Computed values

- ThCoIr₂Si₂ in Cmmm: r2SCAN meta-GGA density 12.91 g/cm³, energy above competing phases 79 meV/atom, cohesive energy 6.60 eV/atom, states at Fermi level 0.36 per eV per atom
- RuCu in P6̄m2: DFT (PBEsol) density 10.81 g/cm³, mean distance to the nearest neighbour 2.607 Å, lattice constant a 2.607 Å, lattice constant c 4.298 Å, mean distance from the Cu site to its 12 nearest neighbours 2.615 Å
- MnSe in Pa-3: r2SCAN meta-GGA density 4.87 g/cm³, energy above competing phases 87 meV/atom, cohesive energy 3.73 eV/atom [experimental value: MnSe (Fm-3m): cohesive energy 680 kJ/mol (heats of formation); MnSe (α, NaCl type, Fm-3m): density 5.456 g/cm³ (X-ray lattice constant)]
- Na3PO4 in R3c: r2SCAN meta-GGA density 2.71 g/cm³, cohesive energy 4.59 eV/atom [experimental value: Na3PO4 (P-421c): cohesive energy 3550.7 kJ/mol (298 K)]
- γ-palladium(II) chloride: rev-vdW-DF2 density 4.43 g/cm³ [experimental value: PdCl2 (phase not stated): density 4 g/cm³ (291 K)]
- SrTeI in P4/nmm: r2SCAN meta-GGA density 5.30 g/cm³, energy above competing phases 60 meV/atom, cohesive energy 3.37 eV/atom, states at Fermi level 0.16 per eV per atom
- V₂ReIr in Fm3̄m: r2SCAN meta-GGA density 14.41 g/cm³, energy above competing phases 122 meV/atom, cohesive energy 6.40 eV/atom, states at Fermi level 1.07 per eV per atom
- La2MnTiO6 in P21/c: DFT (PBE) density 6.13 g/cm³, energy above competing phases 40 meV/atom, cohesive energy 6.60 eV/atom
- SrPdTl₂ in Cmcm: r2SCAN meta-GGA density 9.69 g/cm³, energy above competing phases -26 meV/atom, cohesive energy 3.00 eV/atom, states at Fermi level 0.49 per eV per atom
- KMn₂CuAs₂ in I4/mmm: r2SCAN meta-GGA density 4.36 g/cm³, energy above competing phases 84 meV/atom, cohesive energy 3.26 eV/atom
- NbMo2Pt in P42/mmc: r2SCAN meta-GGA density 12.41 g/cm³, mean distance to the nearest neighbour 2.592 Å, lattice constant a 5.036 Å, lattice constant c 5.065 Å, mean distance from the Nb site to its 14 nearest neighbours 2.932 Å
- Cs6PtS2 in Pnma: r2SCAN+rVV10 density 5.05 g/cm³, energy above competing phases 0 meV/atom, cohesive energy 2.77 eV/atom